| Compound | Space group | Method | Zr 4d projected DOS at the Fermi level (states/eV per Zr atom) | Sb 5s projected DOS at the Fermi level (states/eV per Sb atom) | Sb 5p projected DOS at the Fermi level (states/eV per Sb atom) | As 4s projected DOS at the Fermi level (states/eV per As atom) | As 4p projected DOS at the Fermi level (states/eV per As atom) |
|---|---|---|---|---|---|---|---|
| Zr2SbAs | P63/mmc | DFT-r2SCAN | 0.50 | 0.005 | 0.039 | 0.001 | 0.024 |